Li(H2SeO3)(HSeO3) [Pc] was studied in r2SCAN+D3, where its cell volume equals 252.0 Å³, its number of atoms in the cell equals 24 and its volume per atom equals 10.50 Å³.